DFT results

Calculations on HgZn2S3 [Fdd2] with r2SCAN shifted to the HSE06 gap yield a n(0) of 2.45, an ion-clamped dielectric constant of 6.01, an index of refraction n for 589 nm light of 2.74, a birefringence Δn at long wavelengths of 0.025, a birefringence at 589 nm of 0.051 and a direct absorption edge (α = 1 μm⁻¹) of 2.14 eV.